Crystal  Symmetry  Case  Method  Harmonic heat capacity at 298 K by a learned potential [J/(mol K)]
Pt₃Y₂Si  Pc, monoclinic  -  PET-MAD, harmonic, at constant volume, on a structure that the potential relaxed and DFT didn't  141.6
CrNbO4  P-1  -  a learned potential, harmonic, at constant volume, without any electrons' part, on a structure that the potential relaxed and DFT didn't  108.0
ThScMnO₅  Pc, monoclinic  -  PET-OMat, harmonic, at constant volume, on a structure that the potential relaxed and DFT didn't  160.0
Ca2Ga(CN2)2N  Cm  -  PET-MAD, harmonic, at constant volume, on a structure that the potential relaxed and DFT didn't  174
Ba3La2Sb4  P-1  -  PET-MAD, harmonic, at constant volume, on a structure that the potential relaxed and DFT didn't  221.4
WCu₄O₅  Cm, monoclinic  -  PET-MAD, harmonic, at constant volume, on a structure that the potential relaxed and DFT didn't  196
VAl₂O₅  Cmcm, orthorhombic  -  a learned potential, harmonic, at constant volume, without any electrons' part, on a structure that the potential relaxed and DFT didn't  132.8
MoLu₂O₅  C2/m, monoclinic  -  PET-MAD, harmonic, at constant volume, on a structure that the potential relaxed and DFT didn't  159.2
TaSnO₄  C2/c, monoclinic  -  PET-MAD, harmonic, at constant volume, on a structure that the potential relaxed and DFT didn't  115.8
MoLuGe  Pnma, orthorhombic  -  PET-MAD, harmonic, at constant volume, on a structure that the potential relaxed and DFT didn't  71.1
Mo₈Ta₃Sc₉Ge₄Si₁₂  Pm, monoclinic  element: Ge  a learned potential, harmonic, at constant volume, on a structure that the potential relaxed and DFT didn't  788
Ni2HfO5  Pbam  -  PET-OMat, harmonic, at constant volume, on a structure that the potential relaxed and DFT didn't  148.0
Ag₃LaSb₂  P3̄m1, trigonal  -  PET-MAD, harmonic, at constant volume, on a structure that the potential relaxed and DFT didn't  147.0
TaCu₂GdSr₂O₈  I4/mcm, tetragonal  -  a learned potential, harmonic, at constant volume, without any electrons' part, on a structure that the potential relaxed and DFT didn't  284
CoCu₂SbO₅  P2₁/c, monoclinic  -  PET-OMat, harmonic, at constant volume, on a structure that the potential relaxed and DFT didn't  177.3
Zr₃SiO₈  I4̄2m, tetragonal  -  a learned potential, harmonic, at constant volume, without any electrons' part, on a structure that the potential relaxed and DFT didn't  208
VAlO₄  C2/m, monoclinic  -  a learned potential, harmonic, at constant volume, on a structure that the potential relaxed and DFT didn't  100.8
GaCoMn  I4mm, tetragonal  -  a learned potential, harmonic, at constant volume, without any electrons' part, on a structure that the potential relaxed and DFT didn't  69.9
CrGa₃Te₆  P3̄1m, trigonal  -  PET-OMat, harmonic, at constant volume, on a structure that the potential relaxed and DFT didn't  241
Ba2Pd  Pnma  -  a learned potential, harmonic, at constant volume, on a structure that the potential relaxed and DFT didn't  74.1
Ta₄SrO₁₁  P6₃22, hexagonal  -  a learned potential, harmonic, at constant volume, without any electrons' part, on a structure that the potential relaxed and DFT didn't  298
Zr₄BaTe₈  R3̄m, rhombohedral  -  a learned potential, harmonic, at constant volume, without any electrons' part, on a structure that the potential relaxed and DFT didn't  315
olivine-type GdNaGeO₄  -  -  a learned potential, harmonic, at constant volume, without any electrons' part, on a structure that the potential relaxed and DFT didn't  135.1
ZrAlScSe₅  Pm, monoclinic  -  a learned potential, harmonic, at constant volume, without any electrons' part, on a structure that the potential relaxed and DFT didn't  185.6
PbGe₇O₁₆  C2, monoclinic  -  a learned potential, harmonic, at constant volume, without any electrons' part, on a structure that the potential relaxed and DFT didn't  418
ZnO₃H₄  P1, triclinic  -  a learned potential, harmonic, at constant volume, without any electrons' part, on a structure that the potential relaxed and DFT didn't  103.2
CuCoAuSe3  P3m1  -  PET-MAD, harmonic, at constant volume, on a structure that the potential relaxed and DFT didn't  139.8
YLa₅Ge₄  R3, rhombohedral  -  PET-OMat, harmonic, at constant volume, on a structure that the potential relaxed and DFT didn't  244
Fe5Pd  P4/nmm  -  PET-OMat, harmonic, at constant volume, on a structure that the potential relaxed and DFT didn't  137.4
NbSbO₄  Pc, monoclinic  -  a learned potential, harmonic, at constant volume, without any electrons' part, on a structure that the potential relaxed and DFT didn't  115.8
Sn₂InCo  C2/m, monoclinic  -  PET-OMat, harmonic, at constant volume, on a structure that the potential relaxed and DFT didn't  96.4
VBaC  P4/nmm, tetragonal  -  PET-OMat, harmonic, at constant volume, on a structure that the potential relaxed and DFT didn't  59.4